With rVV10, we obtain for Zr3WSSe7 (Pm) a unit cell volume of 292.1 Å³ and a number of formula units Z of 1.
Calculations on NbMo4 (Fmmm, orthorhombic) with PET-OMat-S (machine-learned potential) yield a unit cell volume (20 atoms) of 325.1 Å³.
Calculations on VMo5Al2 (P-4m2, tetragonal) with PBEsol yield a unit cell volume of 117.1 Å³ and a number of formula units Z of 1.
Calculations on ordered In0.5Ga0.5As (R3m, rhombohedral) with PBEsol yield a unit cell volume (hexagonal axes) of 610.0 Å³, a number of atoms in the cell of 24 and a volume per atom of 25.41 Å³.
With MACE-MPA-0 (machine-learned potential), we obtain for δ-WN (P-6m2, hexagonal) a unit cell volume (2 atoms) of 19.68 Å³ and a volume per atom of 9.838 Å³.
Calculations on Sr5P2Cl4 (P2/m, monoclinic) with r2SCAN yield a unit cell volume (11 atoms) of 356.4 Å³.
Calculations on Cu4GeTe5 (R-3m, rhombohedral) with PBEsol yield a unit cell volume (hexagonal axes) of 618.2 Å³ and a number of formula units Z of 3.
Calculations on Ti2MnFeRuCu (P4/mmm) with r2SCAN yield a unit cell volume of 165.2 Å³ and a number of formula units Z of 2.
Calculations on Sr3Ta3Ni4 (Cmcm, orthorhombic) with r2SCAN yield a unit cell volume (160 atoms) of 4334 Å³.
With LAK, we obtain for MgHfN2 (I41/amd) a unit cell volume of 179.4 Å³ and a number of formula units Z of 4.
With PBE, we obtain for DyCr4Fe2Ga6 (Immm, orthorhombic) a unit cell volume of 381.2 Å³ and a number of atoms in the cell of 26.
With PBEsol, we obtain for high quartz (SiO2) a unit cell volume of 124.5 Å³ and a number of atoms in the cell of 9.
Calculations on Pb2TiNbO6 (P4/mmm) with MACE-MPA-0 (machine-learned potential) yield a unit cell volume of 132.9 Å³, a number of atoms in the cell of 10 and a volume per atom of 13.29 Å³.
With r2SCAN, we obtain for VW3 (Immm, orthorhombic) a unit cell volume of 122.2 Å³ and a number of atoms in the cell of 8.
Calculations on In2GaAlN4 (Cm, monoclinic) with LDA yield a unit cell volume (16 atoms) of 204.2 Å³ and a volume per atom of 12.76 Å³.
With PBE+D3(BJ), we obtain for 2H-TaS2 (P63/mmc) a unit cell volume (6 atoms) of 113.6 Å³ and a volume per atom of 18.94 Å³.
Calculations on Pt2CuIn (P4/mmm, tetragonal) with r2SCAN yield a unit cell volume of 61.64 Å³, a number of formula units Z of 1 and a volume per atom of 15.41 Å³.
With HSE06, we obtain for Sn2Ge3 (R3m) a unit cell volume (hexagonal axes) of 828.9 Å³ and a number of atoms in the cell of 30.
Calculations on AlAs with r2SCAN yield a unit cell volume of 183.6 Å³ and a number of atoms in the cell of 8.
Calculations on LaSiAs2P (P21, monoclinic) with r²SCAN0 yield a unit cell volume (Z = 4) of 467.8 Å³.
With r²SCAN+D3(BJ), we obtain for HfZrPtSe3STe2 (Cm, monoclinic) a unit cell volume (18 atoms) of 453.7 Å³.
With r2SCAN, we obtain for CdHg5Te6 (P31m) a unit cell volume of 426.9 Å³, a number of atoms in the cell of 12 and a volume per atom of 35.58 Å³.
Calculations on Sc3Zr3MnSb2 (P-62m, hexagonal) with PBEsol yield a unit cell volume of 190.0 Å³ and a number of formula units Z of 1.
Calculations on Sn2Ge2SeTe3 (Pm, monoclinic) with rev-vdW-DF2 yield a unit cell volume (8 atoms) of 230.4 Å³.
With SevenNet-0 (machine-learned potential), we obtain for TiTaW2 (P4/mmm, tetragonal) a unit cell volume of 66.05 Å³, a number of formula units Z of 1 and a volume per atom of 16.51 Å³.
With PBEsol, we obtain for Hf2ZrMoN4 (P3m1) a unit cell volume (Z = 1) of 91.01 Å³.
Calculations on HfZrTiMnAl3 (P3m1, trigonal) with r2SCAN (remark: doubtful) yield a unit cell volume of 122.3 Å³ and a number of atoms in the cell of 7.
With r2SCAN, we obtain for ScSn4 (Cmmm, orthorhombic) a unit cell volume (Z = 4) of 508.2 Å³.
With r2SCAN, we obtain for La3Rh4Sb4 (Immm) a unit cell volume (22 atoms) of 517.9 Å³.
Calculations on Zr2SeS3 (C2/m, monoclinic) with r²SCAN+rVV10 yield a unit cell volume of 581.0 Å³ and a number of formula units Z of 4.
With r2SCAN, we obtain for Li5SrBeN3 (C2/m, monoclinic) a unit cell volume of 430.0 Å³ and a number of formula units Z of 4.
Calculations on PbCu3V2O8Cl2 (Ibam, orthorhombic) with r2SCAN yield a unit cell volume of 923.5 Å³ and a number of formula units Z of 4.